Computed values

We ran r2SCAN+rVV10 on Th3GeTe2 (Fddd) and found that its net magnetic moment μ is 0.00 Bohr magnetons per atom.
We ran r2SCAN+rVV10 on BrH2O2Tm (P21/m) and found that its formation energy from the elements is -2.25 eV per atom.
When the 99Ru Mössbauer resonance in AgBr6LiRu (P-31c) is calculated with r2SCAN+rVV10, the Ru isomer shift relative to Ru metal is -0.55 mm/s, the e²qQ for Ru is 0.69 mm/s, the EFG Vzz (Ru) is 8.96 ×10²¹ V/m² and the ηQ(Ru) is 0.00.
We ran r2SCAN+U on BaCo3La2O9 (P-1) and found that its energy above the convex hull is 37 meV atom⁻¹ and its crystal density is 6.80 g/cm^3.
We ran r2SCAN shifted to the HSE06 gap on K2UZrO6 (Fm-3m) and found that its direct-transition absorption onset at α = 10 × 10⁴ cm⁻¹ is 4.52 eV, its α_dir(589 nm) is 0.00 per μm and its η_max of an ideal 0.5 μm thick solar cell (direct transitions only) is 0.0 %.
We ran r²SCAN on Au2GaMg8 (C2/m) and found that its plasma energy ħω_p is 5.74 eV, its root-mean-square Fermi velocity is 9.00 ×10⁵ m/s, its ρ0λ product is 14.0 ×10⁻¹⁶ Ω m², its smallest intraband plasma frequency is 5.45 eV, its maximum plasma frequency is 6.16 eV and its product of resistivity and electron mean free path along the most favourable axis is 12.2 ×10⁻¹⁶ Ω m².
When Rh3Pt3Au2Zn4 (I4/mmm) (-0.8% uniaxial strain along [001]) is calculated with r²SCAN, the frequency of the lowest Γ-point optical mode (negative values denote imaginary frequencies) is 70.14 1/cm.
When BeFr2Po2 (Ibam) is calculated with r2SCAN+rVV10, the EFG Vzz (Po) is -36.6 ×10²¹ V/m² and the ηQ(Po) is 0.33.
When CsC2AsH6Se2 (C2/c) is calculated with r²SCAN, the EFG Vzz (Cs) is 1.96 ×10²¹ V/m², the ηQ(Cs) is 0.97, the magnitude of CQ(Cs) is 0.162 MHz, the highest pure quadrupole resonance frequency of cesium is 0.031 MHz, the EFG Vzz (C) is 1.56 ×10²¹ V/m² and the ηQ(C) is 0.15.
We ran r2SCAN+rVV10 on BaCaCl8Sr2 (Pmmm) and found that its magnitude of CQ(Sr) is 3.24 MHz, its highest pure quadrupole resonance frequency of strontium is 0.512 MHz, its EFG Vzz (Ca) is 0.66 ×10²¹ V/m², its ηQ(Ca) is 0.46, its magnitude of CQ(Ca) is 0.647 MHz and its highest pure quadrupole resonance frequency of calcium is 0.136 MHz.
We ran r²SCAN on Nb4GeC2S (P-6m2) and found that its interband imaginary permittivity ε″ at 3 eV is 13 and its interband imaginary permittivity ε″ at 5 eV is 10.
When AgCu3Ge4Y2 (P-4m2) is calculated with r²SCAN, the Fermi-level density of states is 0.37 per eV per atom.
When a Ga-on-Al substitution (Ga_Al) in Al4CuPd2 (P4/mmm) (1 in 16) is calculated with r²SCAN, the cell parameter a is 4.217 angstrom, the cell length c is 5.949 angstrom, the mean dopant–neighbour distance over the 12 closest atoms is 2.793 angstrom and the volumetric strain based on volume per atom is 0.046 %.
We ran a dielectric-dependent hybrid + spin-orbit coupling on the β-(AlxIn1−x)2O3 (x = 0.75)/β-(AlxGa1−x)2O3 (x = 0.125) heterojunction on a (001) β-Al0.25Ga1.75O3 substrate (remark: this method failed a lab check: barrier for holes) and found that its valence band offset of the first layer with respect to the second layer is -0.264 eV.
When the (110) surface of CrGe (P213) (ending in Ge over CrGe) is calculated with r²SCAN, the magnetization integrated within the sphere around each topmost Cr atom is 3.09 μ_B.
We ran r2SCAN+U on AuCuNiO4 (Imma) and found that its Fermi-level density of states is 0.36 per eV per atom.
We ran r2SCAN with HSE06 band edges on Zr on Y's site in CaY2S4 (Pnma) (site 4c at 0.35 0.25 0.3) (remark: further charges may be stable) and found that its ZPL energy for hole capture by the 0 charge state is 2.10 eV, its Franck–Condon shift for hole capture at charge 0 is 0.39 eV, its avg. phonon energy (h⁺ capture at q = 0) is 35 meV, its lower limit of the Huang-Rhys parameter for hole capture at q = 0 is 11.1, its ΔEb (classical, nonradiative hole capture, q = 0) is 1.90 eV and its luminescence peak if a centre of charge 0 captures a hole radiatively is 1.71 eV.
When rock-salt LiI(100) deposited on zircon-type NbBO4(110) is calculated with r2SCAN+rVV10 with HSE06 band edges, the valence band offset of the film with respect to the substrate is 2.83 eV and the conduction band offset of the film with respect to the substrate is 3.49 eV.
We ran r²SCAN on CoCuN2Sr2 (Pmmm) and found that its largest site-resolved magnetic moment is 1.41 μ_B, its magnetization is 0.00 T and its energy by which FM order is favored over the best competing order is -353 meV per magnetic atom.
When Cr3Mo (Fm-3m) is calculated with r²SCAN, the CIE L* is 82, the a* coordinate in CIELAB color space is -1, the CIELAB yellow-blue coordinate b* is 0.00 and the C*ab is 1.
When YCd4O(BO3)3 (Cm) is calculated with r2SCANh, the formation energy from the elements is -2.26 eV per atom.
When BeCa2N2 (I4/mmm) (on the lattice of Sr2BeN2) is calculated with r²SCAN, the average nearest-neighbor distance is 1.923 angstrom and the average nearest-neighbor distance at the 5-coordinate Ca site is 2.663 angstrom.
We ran r2SCAN+rVV10 on H10N6P2S (P21/c) and found that its electron effective mass along a direction 10° from the reciprocal axis c* is 0.46 m_0, its effective mass of electrons along the crystallographic b axis is 0.47 m_0 and its electron effective mass me* at 10° from a is 0.51 m_0.
When lead hafnate (I4/m) is calculated with r²SCAN, the net magnetic moment μ is 0.00 Bohr magnetons per atom.